Computed values

Task: estimate the r2SCAN result for tetragonal platinous oxide.
Answer: formation energy -0.40 eV atom⁻¹
As measured, it has a formation enthalpy of -71.18 kJ/mol (298 K).

Q: What does r2SCAN give for tetragonal La2Zn4Ge3Si (P-4m2)?
A: The interband ε_2 averaged over 800–2500 nm is 33.